Simulation summary

CrMn2Al [P4/mmm] / PET-OMat-S (machine-learned potential) / unit cell volume 46.72 Å³ / number of formula units Z 1
tetragonal LuNi2Ge2 [I4/mmm] / DFT (PBE) / unit cell volume (10 atoms) 158.7 Å³